First-principles data

HSE06 with spin-orbit coupling where it matters, averaged at 300 K, over all directions gives CdGeIn2N4 in Pmn21 (carriers: holes) a HSE06 mean hole effective mass mh* of 1.24 mₑ. r2SCAN meta-GGA gives Ag10BaGa2 in Fmmm an unscreened intraband plasma energy of 4.88 eV, a smallest principal Drude plasma energy ħω_p of 4.13 eV, a lowest plasmon energy of 7.39 eV, a plasmonic FOM (−Re ε/Im ε) at 633 nm of 1.5, a solar absorptivity of the opaque material of 24 % and a VLT (10 nm film) of 34 %. DFT-LDA predicts that As3BiPd4Sr2 in P-4m2 has a calculated bandgap of 0.00 eV. BEEF-vdW gives gallium on the silicon site in Al5Si in P31m (1 in 12) an electronic density of states near the Fermi level (within about 0.4 eV) of 0.434 states/eV per atom. r2SCAN meta-GGA gives Mg3ScZr2 in C2/m an imaginary part of the interband dielectric function at 3 eV of 13 and an imaginary part of the interband dielectric function at 5 eV of 4.9. r2SCAN meta-GGA predicts that HgS2Zn in Pmc21 (remark: signs depend on the cell's orientation) has a linear electro-optic coefficient r33 of -6.96 pm/V, a linear electro-optic coefficient r23 of 5.18 pm/V, a linear electro-optic coefficient r51 of 4.32 pm/V, a linear electro-optic coefficient r42 of 2.76 pm/V and a linear electro-optic coefficient r13 of 2.08 pm/V. r²SCAN + spin-orbit coupling gives mobile electrons in sodium hexahydroxyplatinate in P-3 a thermoelectric power (TEP) at 900 K with doping of 1e+18 per cubic centimetre of -795 μV K⁻¹, a thermoelectric power (TEP) at 900 K with doping of 1e+19 per cubic centimetre of -596 μV K⁻¹, a thermoelectric power (TEP) at 900 K with doping of 1e+20 per cubic centimetre of -399 μV K⁻¹ and a thermoelectric power (TEP) at 900 K with doping of 1e+21 per cubic centimetre of -206 μV K⁻¹. r²SCAN+rVV10 predicts that C13H12Br2N2OZn in P-1 has an energy above hull (E_hull) of 255 meV per atom, a crystal binding energy relative to isolated atoms of 4.81 eV/atom and a volumetric mass density of 2.05 g/cm3. r2SCAN meta-GGA predicts that hexagonal lanthanum oxysulfide in P-3m1 has an average linear TEC at T = 1000 K of 10.3 10⁻⁶/K and an average linear TEC at T = 1300 K of 10.4 10⁻⁶/K. DFT (PBEsol) gives Ag2CuPt in Cmmm a lowest Γ-point phonon frequency excluding acoustic modes (imaginary reported as negative) of 57.06 cm⁻¹, an electron-phonon coupling strength λ of 0.135 and an average distance an electron travels between collisions at room temperature of 31.14 nm. r2SCAN meta-GGA gives AuBa6Pd2Rh in R3 a saturation magnetisation μ_0M_s of 0.011 T and a DOS spin polarization at EF of -35 %. r²SCAN with HSE06 band edges predicts that tantalum on the hafnium site in F13Hf2Na5 in C2/m has a full width at half maximum of the emission band at room temperature for hole capture at charge 0 of 0.81 eV. r²SCAN+rVV10 gives glassy lanthanum silicon titanium oxide (Si/(La+Si+Ti) = 0.35, Ti/(La+Si+Ti) = 0.19) (remark: a learned potential made the glass) a harmonic specific heat at 500 K of 0.539 kJ/(kg K) and a harmonic specific heat at 600 K of 0.561 kJ/(kg K). r²SCAN + spin-orbit coupling gives valence-band holes in C2Na2Pt in P-3m1 (remark: The undoped crystal's own electrons and holes change the coefficient by 10 μV/K or more up to 10¹⁹ per cm³ at 300 K, up to 10²⁰ at 600 K and up to 10²⁰ at 900 K, and the second set's often at heavier doping and lower temperature too. Those values, of which some even have their sign reversed, hang on the gap, and on giving electrons and holes the same relaxation time. r2SCAN usually makes a gap too narrow. HSE06 gives these bands a gap of 0.62 eV) a maximum PF/τ at room temperature of 50 ×10¹⁰ W/(m K² s), a maximum PF/τ at 600 K of 100 ×10¹⁰ W/(m K² s) and a maximum PF/τ at 900 K of 130 ×10¹⁰ W/(m K² s). r2SCAN meta-GGA gives Al3NbNi2 in P4/mmm a modulus of rigidity (G) of 87.7 GPa, a Young's modulus E of 224 GPa, a Poisson ratio (ν) of 0.28, a volumetric mass density of 6.05 g/cm3, a bulk modulus −V(∂P/∂V) of 168 GPa and an elastic anisotropy (universal index) of 0.78. r²SCAN with HSE06 band edges gives C on P's site in KZn4P3 in R-3m (site 3b at 0 0 0.5, in the growth that favours it most) an energy of formation for net charge 0 with the electron chemical potential at the VBM of 2.60 eV and an energy of formation for net charge -1 with the electron chemical potential at the VBM of 2.61 eV. r²SCAN+rVV10 predicts that RbSb2Se4 in P-1 has a mean atomic volume of 29.9 Å³ per atom. r2SCAN meta-GGA predicts that C2Hf3Sn2Zr in P3m1 has a L* of 74, an a* coordinate in CIELAB color space of 1, a CIELAB b* of -2 and a C* of 2. r²SCAN shifted to the HSE06 gap gives Ga2O4Ra in P6322 an ordinary refractive index at 589 nm of 1.79 and a real part of the refractive index for E ∥ c at 589 nm of 1.77. HSE06 + spin-orbit coupling predicts that electrons in ScP3O9 in Cc (remark: The electrons are so heavy that they may hop rather than move in bands, which the calculation assumes) has a thermoelectric power (TEP) at room temperature with doping of 1e+18 per cubic centimetre of -688 μV K⁻¹, a thermoelectric power (TEP) at room temperature with doping of 1e+19 per cubic centimetre of -490 μV K⁻¹, a thermoelectric power (TEP) at room temperature with doping of 1e+20 per cubic centimetre of -293 μV K⁻¹ and a thermoelectric power (TEP) at room temperature with doping of 1e+21 per cubic centimetre of -109 μV K⁻¹. SCAN+rVV10 predicts that AuHfInZn in F-43m has a mean atomic volume of 18.0 Å³ per atom. r2SCAN meta-GGA predicts that Fe3VSe4 in P-4 has a one-dimensional r.m.s. amplitude of vibration of iron atoms at 298 K of 0.121 angstrom, a one-dimensional r.m.s. amplitude of vibration of vanadium atoms at 298 K of 0.094 angstrom and a one-dimensional r.m.s. amplitude of vibration of selenium atoms at 298 K of 0.114 angstrom. r2SCAN meta-GGA predicts that Sm3Si6N11 in P4bm has a volumetric mass density of 5.29 g/cm3 and an E_hull (compound itself excluded from the hull) of -51 meV per atom. r²SCAN+rVV10 gives Ga2NiZr6 in P-62m a mean atomic volume of 19.8 Å³ per atom.